Computed values

orthorhombic bilayer calcium ruthenate in Cmc2_1 by r2SCAN => unit cell volume (48 atoms) 579.8 Å³, volume per atom 12.08 Å³
tetragonal CrFeMgO4 in P4_122 by r²SCANh => volume of the conventional unit cell (Z = 4) 285.6 Å³
monoclinic HgSbP in Cm by optB88-vdW => volume of the conventional unit cell (6 atoms) 182.4 Å³
tetragonal ordered Ta0.5Nb1.5Se in P4mm by HSE06+D3(BJ) => cell volume 102.7 Å³, number of atoms in the cell 6
rhombohedral InCuC2O6 in R-3 by PBEsol => cell volume (hexagonal axes) 309.7 Å³, number of atoms in the cell 30
orthorhombic CuRb2Cl3 in Pnma by HSEsol => volume of the unit cell (24 atoms) 667.0 Å³
ordered inverse spinel zinc orthostannate in P4_122 by r2SCAN => unit cell volume 324.2 Å³, number of formula units Z 4
tetragonal Pb2SnGe3 in I-4m2 by PBEsol => volume of the unit cell 366.7 Å³, number of formula units Z 2
monoclinic RuSiO6 in C2 by r²SCAN+rVV10 => unit cell volume (160 atoms) 2386 Å³
monoclinic Ga2InN3 in Cm by SevenNet-0 (machine-learned potential) => unit cell volume (24 atoms) 314.2 Å³
orthorhombic Zn4SrSi2 in Cmmm by r2SCAN => conventional cell volume (14 atoms) 247.4 Å³
Sr in Im-3m by LDA => unit-cell volume (2 atoms) 95.18 Å³
monoclinic SnBa2Te3 in C2/c by r2SCAN => unit cell volume 986.5 Å³, number of atoms in the cell 24
monoclinic BiSb3SeTe5 in Pm by HSE06+D3(BJ) => unit cell volume (Z = 1) 300.1 Å³, volume per atom 30.01 Å³
trigonal ThCs2Cl6 in P-3m1 by r²SCAN+rVV10 => cell volume (Z = 1) 293.9 Å³
orthorhombic AuCa2Ge3 in Fmmm by r2SCAN => conventional cell volume (48 atoms) 1085 Å³
Sc3ZnAl2 in P4/mmm by optPBE-vdW => cell volume V (Z = 1) 115.5 Å³, volume per atom 19.25 Å³
monoclinic RbCs5F6 in C2/m by r2SCAN => unit cell volume 632.2 Å³, number of atoms in the cell 24
cubic Mn23Ti6 in Fm-3m by r2SCAN => cell volume (Z = 4) 1667 Å³, volume per atom 14.37 Å³
triclinic Mn2Cu3O6 in P-1 by r²SCAN+rVV10 => unit-cell volume (Z = 1) 107.9 Å³, volume per atom 9.810 Å³
27R-SiC in R3m by PBE+D3 => unit cell volume (hexagonal axes) 559.3 Å³, number of formula units Z 27
monoclinic MoReNb4 in P2/m by r2SCAN => unit cell volume (6 atoms) 101.5 Å³
tetragonal RuHfPb2O6 in I4/m by MACE-MPA-0 (machine-learned potential) => cell volume V (20 atoms) 269.7 Å³
hexagonal PbMnSc in P6_3/mmc by PBEsol => volume of the unit cell 114.8 Å³, number of formula units Z 2
hexagonal TaLiO2 in P6_3/mmc by r²SCAN+U => unit cell volume 75.84 Å³, number of formula units Z 2
tetragonal Pb2SeTe in P4/mmm by PET-OMAD-S (machine-learned potential) => volume of the conventional unit cell 124.5 Å³, number of formula units Z 1, volume per atom 31.12 Å³
monoclinic platinum(IV) sulfate in C2/m by r²SCAN+rVV10 => unit-cell volume (Z = 2) 281.6 Å³
monoclinic Sn2Ni2CuAg3 in Pm by r2SCAN => cell volume 254.1 Å³, number of formula units Z 2
tetragonal OsZnSrO4 in I4mm by PET-OMat-S (machine-learned potential) => volume of the conventional unit cell 187.0 Å³, number of formula units Z 2, volume per atom 13.36 Å³
tetragonal CdLi2I4 in I-42m by BEEF-vdW => conventional cell volume 551.3 Å³, number of formula units Z 2
orthorhombic rubidium metasilicate in Cmce by HSE06 => cell volume V 909.6 Å³, number of formula units Z 8
CdHgSe2 in P3m1 by SevenNet-l3i5 (machine-learned potential) => unit cell volume (4 atoms) 121.7 Å³